Crystal & Symmetry & Functional & Product of λ and the phonons' mean square energy [meV²] & Logarithmic mean energy of the phonons that couple [meV] \\
\hline
BaCd$_{2}$ & Imma & DFT (PBEsol) & 21 & 6.3 \\